Within PET-MAD-S 1.6+D3(BJ) (machine-learned potential), MgAg2SiTe2S2 in C2 is found to have a volume of the conventional unit cell of 406.0 Å³ and a number of atoms in the cell of 16.

Within LDA, CGe2Si5 in Pmm2 is found to have a volume of the conventional unit cell of 139.8 Å³ and a number of formula units Z of 1.

Within r2SCAN+rVV10, La3SbAs2 in Immm is found to have a volume of the conventional unit cell of 374.5 Å³ and a number of atoms in the cell of 12.

Within r²SCAN, La4AlGa3 in Cm is found to have a volume of the conventional unit cell of 455.8 Å³, a number of formula units Z of 2 and a volume per atom of 28.49 Å³.

Within PBE, ErNiGe2 in Immm is found to have a volume of the conventional unit cell of 562.2 Å³, a number of formula units Z of 8 and a volume per atom of 17.57 Å³.

Rh7Ag in Fm-3m was studied in BEEF-vdW, where its volume of the conventional unit cell (Z = 4) equals 471.5 Å³.

ZnMn3Te4 in P-43m was studied in r2SCAN+rVV10, where its volume of the conventional unit cell (Z = 1) equals 241.5 Å³ and its volume per atom equals 30.19 Å³.

Within MACE-MPA-0 (machine-learned potential), CaMnBi2 in P4/nmm is found to have a volume of the conventional unit cell of 224.7 Å³ and a number of atoms in the cell of 8.